Computed values

Ca2Bi2O5 (P21/c), electrons / HSE06+SOC / S at carrier concentration 1e+18 cm⁻³ and T = 900 K: -680 uV/K / S at carrier concentration 1e+19 cm⁻³ and T = 900 K: -481 uV/K / S at carrier concentration 1e+20 cm⁻³ and T = 900 K: -283 uV/K / S at carrier concentration 1e+21 cm⁻³ and T = 900 K: -89 uV/K